{"formula": "Pb2SSe", "sg": "R-3m", "xc": "r2SCAN", "unit cell volume (hexagonal axes) [Å³]": 336.5, "number of atoms in the cell": 12, "volume per atom [Å³]": 28.04}
{"formula": "LiGaO2", "sg": "Pna21", "xc": "PBE", "conventional cell volume (16 atoms) [Å³]": 178.6}
{"formula": "Sr₂TaO₃N", "sg": "Cmcm, No. 63", "xc": "r2SCAN", "volume of the unit cell (Z = 4) [Å³]": 413.0, "volume per atom [Å³]": 14.75}
{"formula": "TaVSi₂P₂", "sg": "P4mm, No. 99", "xc": "GAM", "conventional cell volume (6 atoms) [Å³]": 77.16, "volume per atom [Å³]": 12.86}
{"formula": "CrCoB₃", "sg": "Cmcm, No. 63", "xc": "r2SCAN", "cell volume V [Å³]": 153.4, "number of formula units Z": 4, "volume per atom [Å³]": 7.670}
{"formula": "Ga₃AlN₂P₂", "sg": "Cm, No. 8", "xc": "LDA", "volume of the unit cell (16 atoms) [Å³]": 238.7}
{"formula": "Nb12CuPb3", "sg": "Fm-3", "xc": "PET-MAD-S 1.6 (machine-learned potential)", "unit cell volume [Å³]": 1198, "number of formula units Z": 4, "volume per atom [Å³]": 18.71}
{"formula": "InGaO3", "sg": "R3c", "xc": "SevenNet-l3i5 (machine-learned potential)", "cell volume (hexagonal axes) [Å³]": 345.2, "number of formula units Z": 6}
{"formula": "CsRb2Cr3Se6", "sg": "Cm", "xc": "r2SCAN+rVV10", "unit cell volume (Z = 2) [Å³]": 598.9}
{"formula": "InGa₂Sb₂As", "sg": "Imm2, No. 44", "xc": "PBEsol", "unit-cell volume [Å³]": 341.6, "number of formula units Z": 2}
{"formula": "Pt₂Tl₃", "sg": "P3̄m1, No. 164", "xc": "HSE12s", "volume of the unit cell (5 atoms) [Å³]": 110.1}
{"formula": "RuCo₅Cu₂", "sg": "Immm, No. 71", "xc": "r2SCAN", "cell volume V [Å³]": 186.0, "number of formula units Z": 2}
{"formula": "Ba3NpPu2O9", "sg": "P-3m1", "xc": "r2SCAN+U", "unit-cell volume (15 atoms) [Å³]": 260.1}
{"formula": "SnPb₄Ge₅", "sg": "R3m, No. 160", "xc": "PET-MAD-S 1.6 (machine-learned potential)", "cell volume V (hexagonal axes) [Å³]": 948.6, "number of formula units Z": 3}
{"formula": "SnFe₃Ge₂", "sg": "P6/mmm, No. 191", "xc": "r2SCAN", "cell volume V (6 atoms) [Å³]": 94.46}
{"formula": "GeSeO", "sg": "P3₁, No. 144", "xc": "PBEsol", "unit-cell volume (9 atoms) [Å³]": 186.4}
{"formula": "Ba₂NiWO₆ (barium nickel tungstate)", "sg": "Fm3̄m, No. 225", "xc": "MACE-MPA-0 (machine-learned potential)", "volume of the unit cell [Å³]": 552.2, "number of atoms in the cell": 40, "volume per atom [Å³]": 13.81}
{"formula": "Mo₂CoNi", "sg": "I4/mmm, No. 139", "xc": "SevenNet-0 (machine-learned potential)", "cell volume V [Å³]": 105.2, "number of atoms in the cell": 8}
{"formula": "LiLa₂NbO₆", "sg": "P2₁/c, No. 14", "xc": "PET-OMAD-S+D3(BJ) (machine-learned potential)", "unit cell volume [Å³]": 253.7, "number of formula units Z": 2, "volume per atom [Å³]": 12.69}
{"formula": "La₂HgGeO₆", "sg": "P4/mmm, No. 123", "xc": "MACE-MPA-0 (machine-learned potential)", "conventional cell volume (Z = 1) [Å³]": 138.4}
{"formula": "C15 YIr₂", "xc": "LDA", "volume of the conventional unit cell (24 atoms) [Å³]": 410.6}
{"formula": "wurtzite zinc polonide", "xc": "B3PW91", "cell volume (Z = 2) [Å³]": 128.4}
{"formula": "Ge3C", "sg": "P3m1", "xc": "PET-OMAD-S (machine-learned potential)", "unit cell volume [Å³]": 146.8, "number of atoms in the cell": 8}
{"formula": "Ba₃CaIr₂Ag₂N₂", "sg": "Fmmm, No. 69", "xc": "PBEsol", "cell volume [Å³]": 922.7, "number of formula units Z": 4}